Computed values

PET-OMAD-S (machine-learned potential) run on rutile-type rhodium dioxide finished: volume of the conventional unit cell (Z = 2) = 61.52 Å³
r²SCAN run on tetragonal Nb2NiN4 (space group P4122) finished: conventional cell volume (28 atoms) = 330.1 Å³
r2SCAN+rVV10 run on triclinic ReAgCl4 (space group P-1) finished: volume of the unit cell = 283.0 Å³, number of atoms in the cell = 12
r2SCAN+rVV10 run on orthorhombic ZnLaNaTe3 (space group Cmcm) finished: volume of the unit cell (24 atoms) = 772.3 Å³
r²SCAN run on orthorhombic RuZrSi (space group Imm2) finished: unit cell volume = 199.8 Å³, number of atoms in the cell = 12
GGA-PBEsol run on triclinic GaIn2BNP3 (space group P1) finished: unit cell volume (8 atoms) = 138.5 Å³
HSE run on Al2SiO5 (space group Pnnm) finished: cell volume V = 341.8 Å³, number of atoms in the cell = 32
PET-OMAD-S (machine-learned potential) run on orthorhombic SrZnO2 (strontium zinc oxide) (space group Pnma) finished: unit cell volume (16 atoms) = 216.6 Å³
r²SCAN run on triclinic Rh7Te10 (space group P-1) finished: unit cell volume = 772.5 Å³, number of atoms in the cell = 34
r2SCAN-L run on LaCuP2 (space group I-4m2) finished: volume of the unit cell = 155.3 Å³, number of formula units Z = 2, volume per atom = 19.41 Å³
PET-MAD-S 1.6 (machine-learned potential) run on hexagonal MoTi2Hf3N6 (space group P-62m) finished: volume of the unit cell = 125.9 Å³, number of formula units Z = 1
vdW-DF-cx run on TaNbTe (space group P4mm) finished: cell volume (Z = 2) = 128.7 Å³, volume per atom = 21.45 Å³
r²SCAN run on hexagonal Mn2Pa (space group P63/mmc) finished: unit cell volume (12 atoms) = 205.9 Å³
r²SCAN run on Ca2AgBiS4 (space group P2/c) finished: volume of the conventional unit cell (16 atoms) = 365.3 Å³
HSE run on tetragonal Cu3AgRh2 (space group P4/mmm) (remark: doubtful) finished: unit cell volume = 82.08 Å³, number of atoms in the cell = 6, volume per atom = 13.68 Å³
optB88-vdW run on orthorhombic Al3GaP3N (space group Pmm2) finished: conventional cell volume = 141.9 Å³, number of atoms in the cell = 8
r²SCAN run on K3NbO4 (space group I-42m) finished: volume of the conventional unit cell = 347.1 Å³, number of atoms in the cell = 16
r2SCAN+rVV10+SOC run on MoSi2-type Pd2Hf finished: cell volume V = 99.60 Å³, number of atoms in the cell = 6, volume per atom = 16.60 Å³
HSE run on cubic InTaO4 (indium tantalate) (space group F-43m) finished: volume of the unit cell = 701.9 Å³, number of atoms in the cell = 24
r2SCAN+U+rVV10 run on K2NiMnCl6 (space group P21/m) finished: volume of the conventional unit cell = 460.0 Å³, number of formula units Z = 2
r2SCAN+rVV10 run on Ga2Sn2O3 (space group P21/m) finished: conventional cell volume (14 atoms) = 217.8 Å³
r2SCAN+rVV10 run on V2Te3 (space group C2/m) finished: unit cell volume = 490.8 Å³, number of formula units Z = 4
r²SCAN run on Ca2PdGe (space group Amm2) finished: volume of the unit cell = 201.1 Å³, number of formula units Z = 2
r²SCAN run on tetragonal RuTa3 (space group P4/mmm) finished: volume of the conventional unit cell = 67.20 Å³, number of atoms in the cell = 4, volume per atom = 16.80 Å³